Simulation summary

L12 Ni3Au / PBEsol / unit cell volume: 48.18 Å³ / number of atoms in the cell: 4 / volume per atom: 12.05 Å³
In2BPAs2 (space group I-4m2) / MACE-MPA-0+D3(BJ) (machine-learned potential) / unit cell volume (Z = 2): 269.3 Å³
Cd4Bi6O13 (space group #38) / PBEsol / unit cell volume: 718.0 Å³ / number of atoms in the cell: 46
InGa2 (space group #166) / HSE12s / volume of the unit cell (hexagonal axes): 210.5 Å³ / number of atoms in the cell: 9 / volume per atom: 23.38 Å³